crystal & space group & case & theory & remark & result \\
\hline
Sr2CuGe2O7 & P-421m & (100) surface, 4.1 Å film & PBEsol+DMFT & - & largest lasting moment of a d shell in the paramagnet 0.953 μB; largest instantaneous moment of a d shell 0.987 μB \\
lead iron tantalate (Pb₂FeTaO₆) & No. 123 & -3.6% biaxial strain in the (110) plane & PBEsol+DMFT & not the ground state & largest lasting moment of a d shell in the paramagnet 4.619 μB; largest instantaneous moment of a d shell 4.653 μB \\
TaRuCoGa & P4/nmm & - & PBEsol+DMFT & - & largest lasting moment of a d shell in the paramagnet 0.260 μB; largest instantaneous moment of a d shell 1.462 μB; mass enhancement of the quasiparticles 1.378 \\
Ni₄In₃ & No. 139 & - & PBEsol+DMFT & - & largest lasting moment of a d shell in the paramagnet 0.125 μB; largest instantaneous moment of a d shell 0.972 μB; mass enhancement of the quasiparticles 1.523 \\
NiAuSn₄ & No. 123 & - & PBEsol+DMFT & - & largest lasting moment of a d shell in the paramagnet 0.043 μB; largest instantaneous moment of a d shell 0.953 μB; mass enhancement of the quasiparticles 1.074 \\
Fe2Co3Pd2 & C2/m & - & PBEsol+DMFT & - & largest lasting moment of a d shell in the paramagnet 2.291 μB; largest instantaneous moment of a d shell 2.634 μB \\
MoPt₂ & No. 12 & - & PBEsol+DMFT & - & largest lasting moment of a d shell in the paramagnet 0.129 μB; largest instantaneous moment of a d shell 1.787 μB; mass enhancement of the quasiparticles 1.081 \\
nickel germanate (Ni₂GeO₄) & No. 227 & -3% uniaxial strain along [110] & PBEsol+DMFT & - & largest lasting moment of a d shell in the paramagnet 1.872 μB; largest instantaneous moment of a d shell 1.907 μB \\
LaPd₂GeSi & No. 107 & - & PBEsol+DMFT & - & largest lasting moment of a d shell in the paramagnet 0.010 μB; largest instantaneous moment of a d shell 0.749 μB; mass enhancement of the quasiparticles 1.013 \\
SrCu₂O₃ & No. 65 & -1.5% uniaxial strain along [001] & PBEsol+DMFT & - & largest lasting moment of a d shell in the paramagnet 0.797 μB; largest instantaneous moment of a d shell 0.921 μB \\
Sr₂Fe₄GeP₃ & No. 38 & - & PBEsol+DMFT & - & largest lasting moment of a d shell in the paramagnet 0.236 μB; largest instantaneous moment of a d shell 1.706 μB; mass enhancement of the quasiparticles 1.362 \\
HfNbCN & P4/mmm & - & PBEsol+DMFT & - & largest lasting moment of a d shell in the paramagnet 0.075 μB; largest instantaneous moment of a d shell 1.645 μB; mass enhancement of the quasiparticles 1.065 \\
Pd₂Ni & No. 12 & - & PBEsol+DMFT & - & largest lasting moment of a d shell in the paramagnet 0.677 μB; largest instantaneous moment of a d shell 1.063 μB \\
NbSn₂ & No. 140 & - & PBEsol+DMFT & - & largest lasting moment of a d shell in the paramagnet 0.153 μB; largest instantaneous moment of a d shell 1.748 μB; mass enhancement of the quasiparticles 1.101 \\
LaCo2SiGe & I4mm & - & PBEsol+DMFT & - & largest lasting moment of a d shell in the paramagnet 0.225 μB; largest instantaneous moment of a d shell 1.416 μB; mass enhancement of the quasiparticles 1.323 \\
silver aluminum telluride (AgAlTe₂) & No. 122 & ruthenium dopant on a silver site, 1 in 8 & PBEsol+DMFT & - & largest lasting moment of a d shell in the paramagnet 2.513 μB; largest instantaneous moment of a d shell 2.634 μB \\